Formula	Symmetry	System	Theory	Remark	Result
tetragonal AlTa₂O₆	P4₂/mnm	-	r²SCAN	without LO-TO splitting	highest phonon wavenumber at q = 0 (without LO–TO splitting) 834 cm^-1
cubic Ni₄MnGe₃	Im3̄m	-	r²SCAN	not the ground state; without LO-TO splitting	highest phonon wavenumber at q = 0 (without LO–TO splitting) 261 cm^-1
rhombohedral Zr (zirconium)	R3̄m	-	r²SCAN	-	ΔEf 0.04 eV per atom
rhombohedral Cs₃U₃SnSe₈	R3̄m	-	r2SCAN+rVV10	-	saturation magnetization 0.16 T; electron spin polarisation at εF 100 %
tetragonal Sc₂P₃N₇	P4̄2₁m	-	r²SCAN	-	specific heat at constant volume at 298 K 0.626 J g⁻¹ K⁻¹
delta-tungsten mononitride	-	-	r²SCAN	-	volume-normalized absorption cross section of a small nanosphere in water (400–700 nm) 30 μm²/μm³; volume-normalized absorption cross section of a small nanosphere in water (700–1350 nm) 1.6 μm²/μm³
orthorhombic Ca₂PtCu₂	Immm	-	r²SCAN	-	real permittivity ε′ at 633 nm -4.6; optical dielectric constant (imaginary part, 633 nm) 9.1
perovskite CdVO3	Pnma	-	r2SCAN+U	-	modulus of rigidity (G) 93.4 GPa; modulus of elasticity 242 GPa; lateral contraction ratio ν 0.30; mass per unit volume 6.58 g/cm^3; bulk modulus 200 GPa; universal anisotropic index 0.10
ZrSnTe	P4/nmm	-	HSE06	-	calculated band-gap energy (incl. SOC) 0.00 eV
Sc2SbBi	P63/mmc	at 2 GPa	vdW-DF3-opt1	-	mean density of states in a window of roughly ±0.2 eV centred on EF 0.231 states/eV per atom
rhombohedral RuIrPd₂	R3m	-	r²SCAN	-	unscreened intraband plasma energy 6.49 eV; lowest of the three principal unscreened plasma energies 5.87 eV; plasmonic FOM (−Re ε/Im ε) at 633 nm 0.49; solar-weighted absorptance of an optically thick sample 25 %; light transmittance τv of a 10 nm layer 12 %; hyperbolic window width 0.00 eV
tetragonal Zr₂InBi₂	P4/mbm	-	r2SCAN+rVV10	-	mean Bader effective charge QB of Zr 1.23 e; mean Bader effective charge QB of In -0.41 e; mean Bader effective charge QB of Bi -1.02 e
BaHfF6	Fm-3m	-	r²SCAN	-	energy above hull (E_hull) 74 meV atom⁻¹; atomisation energy per atom 5.83 eV per atom; mass per unit volume 3.66 g/cm^3; ΔEf with SOC -4.116 eV per atom
monoclinic Na₃LaCe₂Se₆	C2/m	-	r2SCAN+rVV10	-	ΔEf -1.97 eV per atom
monoclinic Li₃PaPu₂Se₆	C2/m	-	r²SCAN	-	density of states at the Fermi energy including spin-orbit interaction 0.68 per eV per atom
monoclinic Ce₂NpZrN₆	P2₁/c	-	r²SCAN	-	average Bader volume of Ce 16.7 Å^3; average Bader volume of Np 14.2 Å^3; average Bader volume of Zr 10.7 Å^3; average Bader volume of N 13.4 Å^3